{"formula": "YB4", "sg": "P4/mbm", "case": "Ag substituting for Y, 1 in 8", "xc": "PET-OMat-S (machine-learned potential)", "substitutional energy [eV]": 4.5}
{"formula": "Ni2P2Se3S3", "sg": "P1", "xc": "r2SCAN+rVV10", "√⟨u²⟩ per Cartesian component for Ni at 0 K [Å]": 0.047, "√⟨u²⟩ per Cartesian component for P at 0 K [Å]": 0.045, "√⟨u²⟩ per Cartesian component for Se at 0 K [Å]": 0.043, "√⟨u²⟩ per Cartesian component for S at 0 K [Å]": 0.052}
{"formula": "AgCuS (010) deposited on ZnSe (100)", "xc": "r2SCAN+rVV10 with HSE06 band edges", "E_v(AgCuS) - E_v(ZnSe) [eV]": 1.55, "E_c(AgCuS) - E_c(ZnSe) [eV]": 0.333}
{"formula": "Ca2HfS4", "sg": "Cmmm", "xc": "r²SCAN", "electron effective mass along c [m_0]": 0.27, "electron effective mass along a [m_0]": 0.96, "conduction-band effective mass along b [m_0]": 2.0}
{"formula": "NbCoRhZn intermetallic", "sg": "F4̄3m", "xc": "r²SCAN", "real dielectric function ε_1(633 nm)": 16, "imaginary permittivity ε″ at 633 nm": 25}
{"formula": "SiAs", "sg": "Cmc2₁", "xc": "r2SCAN+rVV10", "bulk modulus K [GPa]": 33}
{"formula": "gadolinium iron oxide (Gd₃FeO₆)", "sg": "Cmc2₁", "xc": "r2SCAN+U", "magnetization [T]": 0.75}
{"formula": "MoSe₂ (0001) covered by OsSb₂ (110), coincidence cell 2", "xc": "r2SCAN+rVV10", "interfacial work of separation [J/m²]": 0.385, "shortest film–substrate distance [Å]": 3.32, "interfacial dipole [eV]": -0.163}
{"formula": "W₆MoCr intermetallic", "sg": "P4/mmm", "xc": "r²SCAN", "⟨V_Bader⟩(W) [Å3]": 16.3, "⟨V_Bader⟩(Mo) [Å3]": 14.4, "⟨V_Bader⟩(Cr) [Å3]": 11.0}
{"formula": "rubidium vanadium sulfide (RbV₅S₈)", "sg": "Cm", "xc": "r2SCAN+U and HSE06", "ω_LO,max [cm⁻¹]": 406}
{"formula": "LaScIn2", "sg": "Fm-3m", "xc": "r²SCAN", "interband imaginary permittivity ε″ at 0.5 eV": 20, "interband imaginary permittivity ε″ at 0.75 eV": 39, "interband imaginary permittivity ε″ at 1 eV": 39, "interband imaginary permittivity ε″ at 1.25 eV": 40, "interband imaginary permittivity ε″ at 1.5 eV": 30, "interband imaginary permittivity ε″ at 2 eV": 21}
{"formula": "Ti₂NbSn intermetallic", "sg": "Cmcm", "xc": "r²SCAN", "average interband ε_2 from 800 to 2500 nm": 38.1, "volume-normalized absorption cross-section of a small spherical particle in water, averaged over λ = 700–1350 nm [μm² per μm³]": 4.9, "volume-normalized absorption cross-section of a small spherical particle in water, averaged over λ = 400–700 nm [μm² per μm³]": 12.7}
{"formula": "Sc₄CSe₂S", "sg": "P2/m", "xc": "r²SCAN", "interband imaginary permittivity ε″ at 0.5 eV": 32, "interband imaginary permittivity ε″ at 0.75 eV": 14, "interband imaginary permittivity ε″ at 1 eV": 8.6, "interband imaginary permittivity ε″ at 1.25 eV": 5.8, "interband imaginary permittivity ε″ at 1.5 eV": 6.0, "interband imaginary permittivity ε″ at 2 eV": 5.4}
{"formula": "lanthanum palladium silicide (La₄PdSi₃)", "sg": "Pmm2", "xc": "r²SCAN", "atomic volume [Å3/atom]": 26}
{"formula": "ZrRhAg₂ intermetallic", "sg": "I4/mmm", "xc": "r²SCAN", "principal component of the electric field gradient at the zirconium site [×10²¹ V/m²]": 1.06, "EFG asymmetry parameter η at the Zr site": 0.00, "Zr quadrupolar coupling constant C_Q (absolute value) [MHz]": 4.50, "highest NQR transition frequency for Zr [MHz]": 1.35, "principal component of the electric field gradient at the rhodium site [×10²¹ V/m²]": -13.4, "EFG asymmetry parameter η at the Rh site": 0.00}
{"formula": "PrTeCl", "sg": "P4/nmm", "case": "at a temperature of 600 K", "xc": "r2SCAN+rVV10", "phonon thermal conductivity along the a axis [W/mK]": 2.4, "lattice thermal conductivity κ_l in the b direction [W/mK]": 2.4, "c-axis lattice thermal conductivity [W/mK]": 1.9}